r²SCAN run on Y₄P₃Se [No. 139] finished: DOS(EF) = 0.20 per eV per atom
r2SCAN+rVV10 run on Ca₆Sb₂PS [No. 14] finished: DOS(EF) = 0.21 per eV per atom
r²SCAN run on ZrTiMn₂ [No. 123] finished: DOS(EF) = 1.13 per eV per atom
r²SCAN run on Ca₂LaMg₅ [No. 139] finished: DOS(EF) = 0.58 per eV per atom
r2SCAN+rVV10 run on Sr₂RhCu [No. 160] finished: DOS(EF) = 0.59 per eV per atom
r²SCAN run on SrNiIn3 [Pnma] finished: DOS(EF) = 0.38 per eV per atom
r²SCAN run on Ti₂AlSi₃ [No. 38] finished: DOS(EF) = 0.33 per eV per atom
r²SCAN run on Hf₂NiPdCu₂Ga₂ [No. 115] finished: DOS(EF) = 0.33 per eV per atom